Computed values

brookite titanium(IV) oxide (Pbca, #61)
functional: r2SCAN meta-GGA
Froehlich coupling parameter of the electron polaron: 2.37
electron-polaron binding energy Eb: 230 meV
polaron effective mass m*p (electron): 3.0 m0
Fröhlich α (holes): 2.16
hole polaron binding energy: 209 meV
m_pol (holes): 2.4 m0

Ba2Y3S6 (C2/m)
functional: r2SCAN+rVV10
electronic DOS at the Fermi energy: 0.25 per eV per atom

Gd3Sc5O12 (Ia-3d)
functional: r2SCAN meta-GGA
shear modulus μ: 65 GPa
Young's modulus of elasticity: 171 GPa

YTa2Si2C (P4/mmm), on the lattice of YMo2Si2C
functional: HISS
calculated band gap Eg: 0.00 eV

lithium hafnium tungsten oxide (Li2HfWO6) (R-3, #148)
functional: vdW-DF3-opt2
electron effective mass: 0.69 m0

titanium niobium telluride (TiNb2Te4) (C2/m, #12)
functional: r2SCAN meta-GGA
volume scaling exponent of the magnetic moment: 0.79
modulus of hydrostatic compression: 67.5 GPa

Rb2MoO2F4 (Cmc21)
functional: r2SCAN meta-GGA
mean atoms-in-molecules (AIM) basin volume for Rb: 24.5 Å3
mean atoms-in-molecules (AIM) basin volume for Mo: 8.6 Å3
mean atoms-in-molecules (AIM) basin volume for O: 16.1 Å3
mean atoms-in-molecules (AIM) basin volume for F: 15.0 Å3

K2PtF6 (P-3m1)
functional: r2SCAN meta-GGA
rms atomic displacement of potassium per Cartesian direction at 298 K: 0.138 Å
rms atomic displacement of platinum per Cartesian direction at 298 K: 0.101 Å
rms atomic displacement of fluorine per Cartesian direction at 298 K: 0.144 Å

AgSeSnTe (R-3m, #166)
functional: r2SCAN+rVV10
Drude plasma frequency: 3.39 eV
r.m.s. Fermi speed: 6.39 ×10⁵ m/s
ρ0λ product: 28.1 ×10⁻¹⁶ Ω m²
lowest free-carrier plasma energy: 2.57 eV
largest intraband plasma frequency: 3.73 eV
ρ × λ (best axis): 23.4 ×10⁻¹⁶ Ω m²

spinel zinc indate (Fd-3m, #227)
functional: vdW-DF
atomic volume: 13.9 A^3/atom

ordered Mg0.5Zn0.5Te (Pna21, #33)
functional: r2SCAN+rVV10
shear modulus μ: 17.1 GPa
Young's modulus of elasticity: 45.6 GPa
Poisson's ratio σ: 0.33
mass per unit volume: 4.66 g cm⁻³
modulus of hydrostatic compression: 44.6 GPa
universal anisotropy factor AU: 0.21

YPtGe2 (Immm), neutral Y vacancy, site 4i at 0 0 0.2, Y-rich
functional: r2SCAN meta-GGA
formation enthalpy: 3.13 eV

calcium iridium palladium silicide (Ca2IrPd3Si4) (P-4m2, #115)
functional: r2SCAN meta-GGA
avg. Bader charge (Ca): 1.42 e
avg. Bader charge (Ir): -1.52 e
avg. Bader charge (Pd): -1.07 e
avg. Bader charge (Si): 0.48 e

non-crystalline 60.8Al2O3-33.3HfO2-5.8Y2O3 (mol%)
functional: r2SCAN+rVV10
remark: a learned potential made the glass
ε∞: 3.23
static dielectric constant κ: 11.9

amorphous Ge23Sb20S38Te19
functional: r2SCAN meta-GGA
remark: a learned potential made the glass
dielectric constant κ (static): 21.390

potassium strontium plutonium oxide (KSr2PuO5) (Immm, #71)
functional: r2SCAN+U
formation energy relative to the convex hull: 43 meV per atom
mass per unit volume: 5.64 g cm⁻³

zirconium titanium oxide (Zr2TiO6) (P42/mnm, #136), (110) facet
functional: r2SCAN+rVV10
E_vac − E_VBM: 7.63 eV

BrCaI2K (P1, #1), (001)-plane biaxial strain: +1%
functional: r2SCAN meta-GGA
calculated band gap Eg: 4.79 eV

gadolinium disilicate (C2/m, #12)
functional: r2SCAN and HSE06
strongest IR peak position: 902 cm^-1
integrated molar absorption coefficient of the strongest IR band: 2212 km/mol
IR intensity summed over all modes: 9472 km/mol
ωLO,max: 1129 cm^-1

Ti2AuZn intermetallic (I4/mmm, #139), at the lattice parameters of Ti2PdZn
functional: WC
electronic density of states near the Fermi level (within about 0.2 eV): 1.019 states/eV per atom
average Fermi velocity: 4.160 10⁵ m/s

La2Cu3Al5 intermetallic (P4mm, #99)
functional: r2SCAN meta-GGA
incompressibility: 88 GPa

tetragonal tantalum dioxide (110)/hexagonal NbAu2(10-10) junction
functional: r2SCAN+rVV10
W_sep: 2.95 J/m2
shortest distance across the interface: 2.10 Å
work function of TaO2 minus that of NbAu2: 0.66 eV

Ba2ZrTiO6 (Fm-3m)
functional: r2SCAN meta-GGA
average polar phonon energy: 79 meV
average phonon energy ⟨ħω⟩: 37 meV

N7Si4SrYb (P63mc, #186)
functional: r2SCAN meta-GGA
avg. Bader charge (Sr): 1.57 e
avg. Bader charge (Yb): 2.07 e
avg. Bader charge (Si): 3.15 e
avg. Bader charge (N): -2.32 e